Task: estimate the r²SCAN result for tetragonal MgP2 (P43212) (remark: signs depend on the cell's orientation).
Answer: ionic part of the EO coefficient r41 0.06 pm/V

Task: estimate the r²SCAN result for rhombohedral BiScIn2O6 (R3) (remark: signs depend on the cell's orientation).
Answer: ionic part of the EO coefficient r13 -1.81 pm/V, ionic part of the EO coefficient r33 1.14 pm/V, ionic part of the EO coefficient r22 -1.08 pm/V, ionic part of the EO coefficient r11 0.71 pm/V, ionic part of the EO coefficient r51 0.51 pm/V and ionic part of the EO coefficient r41 0.19 pm/V

Task: estimate the r²SCAN result for monoclinic Sr4O(SeO3)Se2 (Pm) (remark: signs depend on the cell's orientation).
Answer: ionic part of the EO coefficient r42 -1.27 pm/V, ionic part of the EO coefficient r11 -1.83 pm/V, ionic part of the EO coefficient r23 0.00 pm/V, ionic part of the EO coefficient r13 0.46 pm/V, ionic part of the EO coefficient r33 0.25 pm/V and ionic part of the EO coefficient r51 -0.50 pm/V

Q: What does r2SCAN and r2SCAN+rVV10 give for orthorhombic BaAu2GeS4 (I222) (remark: signs depend on the cell's orientation)?
A: The ionic part of the EO coefficient r41 is -4.06 pm/V, the ionic part of the EO coefficient r52 is -0.91 pm/V and the ionic part of the EO coefficient r63 is -0.28 pm/V.

Q: What does r²SCAN give for RbGe3TaO9 (P-6c2) (remark: signs depend on the cell's orientation)?
A: The ionic part of the EO coefficient r22 is -0.67 pm/V.

Task: estimate the r2SCAN and r2SCAN+rVV10 result for monoclinic ordered SiTe0.5Se1.5 (Cm) (remark: signs depend on the cell's orientation).
Answer: ionic part of the EO coefficient r11 -0.05 pm/V, ionic part of the EO coefficient r33 0.34 pm/V, ionic part of the EO coefficient r51 0.30 pm/V, ionic part of the EO coefficient r23 0.00 pm/V, ionic part of the EO coefficient r53 0.16 pm/V and ionic part of the EO coefficient r31 0.23 pm/V

Task: estimate the r²SCAN result for monoclinic Ca2Si5N8 (Cc) (remark: signs depend on the cell's orientation).
Answer: ionic part of the EO coefficient r13 -0.60 pm/V, ionic part of the EO coefficient r23 -0.21 pm/V, ionic part of the EO coefficient r33 -0.56 pm/V, ionic part of the EO coefficient r42 0.02 pm/V, ionic part of the EO coefficient r62 0.06 pm/V and ionic part of the EO coefficient r11 -0.08 pm/V